Cd3ZnTe4 in I-42m | DFT-r2SCAN | r2SCAN electron-phonon coupling constant λ at a doping of 0.05 holes per atom: 0.175 | r2SCAN ωln for hole doping of 0.05 per atom: 6.8 meV | Tc (anisotropic, r2SCAN, 0.05 holes/atom): 0.0 K | r2SCAN Tc for p-type doping of 0.05 holes per atom: 0.0 K